Computed values

crystal; symmetry; case; theory; remark; result
Ag2TeO3; P21/c; Te vacancy; r²SCAN with HSE06 band edges; further charges may be stable; "E_ZPL (hole capture, initial charge -3) 1.69 eV; lattice relaxation energy for hole capture by the -3 charge state 0.29 eV; PL peak position for radiative hole capture by the -3 charge state 1.40 eV"
MgAs2; I4122; Sn on As's site; r²SCAN with HSE06 band edges; -; "E_ZPL (hole capture, initial charge -1) 0.75 eV; lattice relaxation energy for hole capture by the -1 charge state 0.21 eV; average phonon energy ⟨ħω⟩ for hole trapping at a defect of charge -1 23 meV; lower limit of the Huang-Rhys parameter for hole capture at q = -1 9.1; ΔEb (classical, nonradiative hole capture, q = -1) 0.35 eV; PL peak position for radiative hole capture by the -1 charge state 0.54 eV"
monoclinic ScSbSe3; P2_1/m, no. 11; Ni replacing Sc; r²SCAN+rVV10 with HSE06 band edges; further charges may be stable; "E_ZPL (hole capture, initial charge -3) 0.59 eV; ΔEb (classical, nonradiative hole capture, q = -3) 0.04 eV"
AgSnO(PO4); C2/c; C on O's site, site 8f at 0.18 0.42 0.9; r²SCAN with HSE06 band edges; -; "E_ZPL (hole capture, initial charge -1) 2.02 eV; lattice relaxation energy for hole capture by the -1 charge state 0.68 eV; average phonon energy ⟨ħω⟩ for hole trapping at a defect of charge -1 57 meV; lower limit of the Huang-Rhys parameter for hole capture at q = -1 12.0; ΔEb (classical, nonradiative hole capture, q = -1) 0.65 eV; PL peak position for radiative hole capture by the -1 charge state 1.34 eV"
monoclinic K3Cd2SbO6; C2/m, no. 12; W replacing Sb; r²SCAN with HSE06 band edges; further charges may be stable; "E_ZPL (hole capture, initial charge 0) 2.90 eV; lattice relaxation energy for hole capture by the 0 charge state 0.78 eV; average phonon energy ⟨ħω⟩ for hole trapping at a defect of charge 0 68 meV; lower limit of the Huang-Rhys parameter for hole capture at q = 0 11.5; ΔEb (classical, nonradiative hole capture, q = 0) 1.45 eV; PL peak position for radiative hole capture by the 0 charge state 2.12 eV"
monoclinic Na3BP2; P2_1/c, no. 14; Ni replacing Na, site 4e at 0.26 0.71 0.18; r²SCAN with HSE06 band edges; -; "E_ZPL (hole capture, initial charge -1) 1.62 eV; lattice relaxation energy for hole capture by the -1 charge state 0.34 eV; average phonon energy ⟨ħω⟩ for hole trapping at a defect of charge -1 52 meV; lower limit of the Huang-Rhys parameter for hole capture at q = -1 6.4; ΔEb (classical, nonradiative hole capture, q = -1) 1.21 eV; PL peak position for radiative hole capture by the -1 charge state 1.28 eV"
Bi2MgO5; Pbca; O vacancy, site 8c at 0.03 0.68 0.69; r²SCAN with HSE06 band edges; further charges may be stable; "E_ZPL (hole capture, initial charge +1) 0.93 eV; lattice relaxation energy for hole capture by the +1 charge state 0.66 eV; average phonon energy ⟨ħω⟩ for hole trapping at a defect of charge +1 30 meV; lower limit of the Huang-Rhys parameter for hole capture at q = +1 21.9; ΔEb (classical, nonradiative hole capture, q = +1) 0.03 eV"
monoclinic Sr3P14; P2_1/c, no. 14; O replacing P, site 4e at 0.25 0.0 0.68; r²SCAN with HSE06 band edges; -; "E_ZPL (hole capture, initial charge 0) 1.53 eV; lattice relaxation energy for hole capture by the 0 charge state 1.01 eV; average phonon energy ⟨ħω⟩ for hole trapping at a defect of charge 0 15 meV; lower limit of the Huang-Rhys parameter for hole capture at q = 0 66.7; ΔEb (classical, nonradiative hole capture, q = 0) 0.07 eV"
orthorhombic TiGeO4; Cmmm, no. 65; Al replacing Ti; r²SCAN with HSE06 band edges; further charges may be stable; "no-phonon line energy for electron trapping by the defect in charge state 0 2.49 eV; Franck-Condon shift dFC for capture of an electron by a center of charge 0 0.98 eV; ⟨ħω⟩ (e⁻ capture, initial q = 0) 66 meV; lower bound on the HR factor for electron capture at charge 0 15.0; classical nonradiative multiphonon (NMP) barrier for electron capture in charge state 0 0.57 eV; PL peak position for radiative electron capture by the 0 charge state 1.50 eV"
NdOCl; P4/nmm; S on Cl's site; r²SCAN with HSE06 band edges; further charges may be stable; "no-phonon line energy for electron trapping by the defect in charge state 0 4.13 eV; Franck-Condon shift dFC for capture of an electron by a center of charge 0 0.97 eV; ⟨ħω⟩ (e⁻ capture, initial q = 0) 36 meV; lower bound on the HR factor for electron capture at charge 0 26.8; PL peak position for radiative electron capture by the 0 charge state 3.16 eV"
cubic Mg6GeO8; Fm-3m, no. 225; interstitial H atom; r²SCAN with HSE06 band edges; further charges may be stable; "E_ZPL (hole capture, initial charge -1) 5.13 eV; lattice relaxation energy for hole capture by the -1 charge state 1.54 eV; average phonon energy ⟨ħω⟩ for hole trapping at a defect of charge -1 66 meV; lower limit of the Huang-Rhys parameter for hole capture at q = -1 23.5; ΔEb (classical, nonradiative hole capture, q = -1) 2.09 eV; PL peak position for radiative hole capture by the -1 charge state 3.59 eV"
MgCN2; P63/mmc; Sc on Mg's site; r²SCAN with HSE06 band edges; further charges may be stable; "E_ZPL (hole capture, initial charge -1) 3.74 eV; lattice relaxation energy for hole capture by the -1 charge state 1.69 eV; average phonon energy ⟨ħω⟩ for hole trapping at a defect of charge -1 88 meV; lower limit of the Huang-Rhys parameter for hole capture at q = -1 19.3; ΔEb (classical, nonradiative hole capture, q = -1) 0.62 eV; PL peak position for radiative hole capture by the -1 charge state 2.05 eV"
BaAgTeF; P4/nmm; Te vacancy; r²SCAN+rVV10 with HSE06 band edges; -; "E_ZPL (hole capture, initial charge -1) 2.09 eV; lattice relaxation energy for hole capture by the -1 charge state 0.64 eV; PL peak position for radiative hole capture by the -1 charge state 1.45 eV; PL band width W(300 K) for hole capture by the -1 state 0.43 eV"
triclinic Ga27As26N; P1, no. 1; N vacancy; r²SCAN with HSE06 band edges; -; "no-phonon line energy for electron trapping by the defect in charge state 0 0.66 eV; Franck-Condon shift dFC for capture of an electron by a center of charge 0 0.31 eV; ⟨ħω⟩ (e⁻ capture, initial q = 0) 17 meV; lower bound on the HR factor for electron capture at charge 0 18.5; classical nonradiative multiphonon (NMP) barrier for electron capture in charge state 0 0.10 eV; PL peak position for radiative electron capture by the 0 charge state 0.35 eV"
orthorhombic calcium gallate; Pna2_1, no. 33; Mg replacing Ga, site 4a at 0.15 0.24 0.35; r²SCAN with HSE06 band edges; -; "no-phonon line energy for electron trapping by the defect in charge state 0 3.51 eV; Franck-Condon shift dFC for capture of an electron by a center of charge 0 1.68 eV; ⟨ħω⟩ (e⁻ capture, initial q = 0) 48 meV; lower bound on the HR factor for electron capture at charge 0 35.1; classical nonradiative multiphonon (NMP) barrier for electron capture in charge state 0 0.50 eV; PL peak position for radiative electron capture by the 0 charge state 1.83 eV"
huntite (CaMg3(CO3)4); -; F replacing O, site 9e at 0.86 0 0.5; r²SCAN with HSE06 band edges; -; "E_ZPL (hole capture, initial charge 0) 3.81 eV; lattice relaxation energy for hole capture by the 0 charge state 2.65 eV; average phonon energy ⟨ħω⟩ for hole trapping at a defect of charge 0 76 meV; lower limit of the Huang-Rhys parameter for hole capture at q = 0 34.6; ΔEb (classical, nonradiative hole capture, q = 0) 0.13 eV; PL peak position for radiative hole capture by the 0 charge state 1.16 eV"